Simulation summary

r2SCAN predicts that ZnAlF6 in R-3 has a magnetization of 0.13 T and a spin polarization at EF of -100 %. r2SCAN gives MnPd6In5 in Cmmm a Fermi-level DOS projected onto Mn 3d orbitals (per eV per Mn atom) of 0.23, a Fermi-level DOS projected onto Pd 4d orbitals (per eV per Pd atom) of 0.20, a Fermi-level DOS projected onto In 5s orbitals (per eV per In atom) of 0.073 and a Fermi-level DOS projected onto In 5p orbitals (per eV per In atom) of 0.32. r2SCAN gives hexagonal BaTcO3 an energy above the convex hull of 0.0 meV atom⁻¹, an E_coh of 5.78 eV per atom and a ρ_calc of 6.94 g/cc. r2SCAN+rVV10 with HSE06 band edges gives a bilayer with MoSe2 on top of MoTe2 a conduction band offset ΔEc (positive if lower in MoTe2) of -0.0442 eV. r2SCAN gives V2Se5 in C2/c (remark: doubtful) a volume of 21.8 Å^3/atom. r2SCAN+U gives CdCoF6 in R-3 a minimum Co–F interatomic distance of 1.79 angstrom and a minimum Cd–F interatomic distance of 2.23 angstrom. PBEsol predicts that Mn3Co4Si in I4/mmm has an a of 3.951 angstrom, a c lattice constant of 11.20 angstrom, a ρ_calc of 8.145 g/cc and an avg. NN distance rNN of 2.414 angstrom. r2SCAN gives Zr5CdPb3 in P63/mcm an average QTAIM atomic volume of Zr of 17.9 Å³, an average QTAIM atomic volume of Cd of 23.2 Å³ and an average QTAIM atomic volume of Pb of 30.7 Å³.